Calculated properties

Ba6La2Fe4O15 in Cc, hydrogen interstitial defect | r2SCAN+U | binding energy for single-H insertion: -0.27 eV | lattice volume expansion due to a single hydrogen interstitial: 4.2 Å3 | M_tot(host cell + one H atom) − M_tot(host cell): -1 Bohr magnetons
YPt2GaAl in I-4m2 | r2SCAN | formation energy: -1.11 eV atom⁻¹
SrYAlS4 in P21/m | r2SCAN | splitting of the top two valence bands: 0.37 eV
zinc monoantimonide (010)/copper gallium sulfide (103) stack | r2SCAN+rVV10 | work of separation (WoS): 0.977 J/m^2 | minimum interfacial distance: 2.30 Å | interface dipole: -1.23 eV
Ag4CdSi2S7 in Cc | r2SCAN (remark: signs depend on the cell's orientation) | clamped-ion electro-optic coefficient r33: 1.68 pm/V | clamped-ion electro-optic coefficient r13: -0.88 pm/V | clamped-ion electro-optic coefficient r51: -0.82 pm/V | clamped-ion electro-optic coefficient r21: 0.92 pm/V | clamped-ion electro-optic coefficient r62: 0.89 pm/V | clamped-ion electro-optic coefficient r42: 0.02 pm/V
La3Rh2Pd2Ge4 in Immm | r2SCAN | La 5d PDOS at EF (states/eV/La atom): 0.87 | La 4f PDOS at EF (states/eV/La atom): 0.085 | Rh 4d PDOS at EF (states/eV/Rh atom): 0.41 | Pd 4d PDOS at EF (states/eV/Pd atom): 0.22 | Ge 4s PDOS at EF (states/eV/Ge atom): 0.016 | Ge 4p PDOS at EF (states/eV/Ge atom): 0.44
Ti7Ga2O6 in C2/m | r2SCAN | near-Fermi-level density of states (DOS, window half-width ≈ 0.4 eV): 0.393 states/eV per atom
In2S3 in Cm, atomically thin sheet, 2L | rVV10 | cleavage energy Ecl: 0.37 J/m^2
ScAl2Si in I4/mmm | r2SCAN | volume per atom: 16.6 A^3/atom
ruthenium aluminide (100)/zinc selenide (110) stack | r2SCAN+rVV10 (remark: this method failed a lab check: work of separation) | work of separation (WoS): 2.64 J/m^2
RuGa3 in P42/mnm, (111) face, top layer Ga, then 2 Ga | r2SCAN | E_vac − EF: 4.56 eV
La3Ag2Si4 in C2/m | r2SCAN | bulk modulus K: 85 GPa
Mg2CdO3 in Cc | r2SCAN | formation energy: -2.27 eV atom⁻¹
SiSeS in C2/m, hydrogen interstitial defect, under the most favorable growth conditions for the defect | r2SCAN+rVV10 with HSE06 band edges | defect formation energy E^f for a mid-gap Fermi level: 1.98 eV
Ag3In2SbSe6 in P-3m1 | r2SCAN | DOS at EF with SOC: 0.14 per eV per atom
Sr5CaAl2O8F2 in Fmm2, substitutional sulfur impurity at the fluorine site | HSE06 | (1+/3+) charge transition level above the VBM: 0.97 eV | (1+/3+) charge transition level below the CBM: 5.03 eV | (1-/1+) charge transition level above the VBM: 1.35 eV | (1-/1+) charge transition level below the CBM: 4.64 eV
Li3BrICl in Cc, (100) in-plane biaxial strain of +1.5%, no out-of-plane cell relaxation | PBEsol | lowest Γ-point phonon frequency excluding acoustic modes (imaginary reported as negative): 35.68 cm^-1 | mean electronic dielectric constant ε∞: 2.923 | static refractive index n(0) averaged over directions: 1.710
ZnSe in P3m1 | HSE06 | lowest Γ-point phonon frequency excluding acoustic modes (imaginary reported as negative): 21.46 cm^-1
Ti2Cu2In in P4/mbm | r2SCAN | volume per atom: 15.6 A^3/atom
BaCaTi2O6 in Amm2 | r2SCAN | maximum longitudinal piezoelectric modulus e: 2.84 C/m2 | piezoelectric coefficient d33 maximized over crystal orientation: 71.7 pC/N | maximum piezoelectric strain constant in shear: 65.1 pC/N | abs(dh): 41.0 pC/N | highest longitudinal piezoelectric coefficient g: 239 mV m/N | largest squared electromechanical coupling coefficient for thickness vibration: 41.7 %
AgPd2Te4 in P2/m | r2SCAN+rVV10 | principal EFG component Vzz at the Ag site: -5.16 ×10²¹ V/m² | EFG asymmetry parameter η at the Ag site: 0.05
RbGeH2 in C2 | r2SCAN with spin–orbit coupling | hole-band spin splitting: 0.00 meV | VB spin-splitting coefficient α: 0.08 eV Å | SOC-induced conduction-band spin splitting: 12 meV
NbV5Ir2 in P-4m2 | PBEsol | longitudinal wave speed cL in a polycrystal: 6.163 km s⁻¹ | transverse acoustic velocity vT in polycrystalline form: 3.348 km s⁻¹ | Debye temperature from elastic constants: 463.1 K
BaZn2Ga2 in I4/mmm | r2SCAN | unscreened Drude plasma energy: 5.42 eV | lowest plasmon energy: 11.49 eV | solar absorptance αs (opaque): 41 % | T_lum (film thickness 10 nm): 22 % | width of the photon-energy range with hyperbolic dispersion: 0.00 eV | mean interband ε″ (800–2500 nm): 20